Simulation summary

NaAlP2SeS5 [P1]
functional: r2SCAN+D3(BJ)-ATM
unit cell volume: 215.1 Å³
number of formula units Z: 1

Al2Ge4O11 [P-1]
functional: r2SCAN+rVV10
volume of the unit cell (Z = 1): 227.8 Å³
volume per atom: 13.40 Å³

Sn2GeS3 [P-3m1]
functional: GGA-PBEsol
conventional cell volume: 132.0 Å³
number of atoms in the cell: 6

Cr3W [Immm]
functional: r2SCAN meta-GGA
unit cell volume: 100.4 Å³
number of atoms in the cell: 8
volume per atom: 12.55 Å³